DFT results

| Crystal | Method | Theoretical energy gap of Si₀.₅₆₂₅Ge₀.₄₃₇₅ [eV] |
|---|---|---|
| Si0.875Sn0.125/Si0.5625Ge0.4375 on Ge(001) | HSE06+SOC | 0.640 |